Y4In2O (yttrium indium oxide) (#139) by r²SCAN → theoretical band gap 0.00 eV
cubic FeCo(110) grown on cubic CdS(110) by r2SCAN+rVV10 → shortest distance across 2.35 Å, interface dipole 0.510 eV